Crystal; Symmetry; Method; Unit cell volume (Z = 2) [Å³]
Ti2TaCo6Ge3; Immm, #71; r2SCAN; 300.0